Computed values

MnF3 (space group C2/c), start: HSE06 | G₀W₀@HSE06 | QP energy gap Eg from HSE06-based G0W0: 4.19 eV | smallest same-spin direct gap from G0W0 on top of HSE06: 4.19 eV | CBM spin splitting ΔE_CBM (G₀W₀/HSE06): 2.38 eV | VBM spin splitting (G0W0, HSE06 starting point): 3.19 eV